r2SCAN+rVV10 gives Cs6O2Te [P31m] a net moment of 0.00 μB per atom.
rev-vdW-DF2 predicts that As2Te3 [P6_3mc] has a net moment of 0.00 μB per atom.
DFT-r2SCAN gives LiScW2O8 [P2] a net moment of 0.00 μB per atom.
r2SCAN+rVV10 gives Tl2AcAuTe3 [R3m] a net moment of 0.00 μB per atom.
r2SCAN+rVV10 predicts that CsICl2 [R-3m] has a net moment of 0.00 μB per atom.
r2SCAN+rVV10 gives TlBO2 [P2_1] a net moment of 0.00 μB per atom.
DFT-PBE predicts that cubic HfO2 [Fm-3m] has a net moment of 0.00 μB per atom.
DFT-r2SCAN gives GaAuBa [Pnma] a net moment of 0.00 μB per atom.